DFT results

According to r2SCAN+U, by a search for non-collinear orders, cubic MgMo2O4 (Fd-3m, no. 227) has a net moment with spins free to turn of 0.00 μB per formula unit.
According to r2SCAN, by a search for non-collinear orders, orthorhombic Bi2Tc2O7 (Ima2, no. 46) has a net moment with spins free to turn of 0.00 μB per formula unit.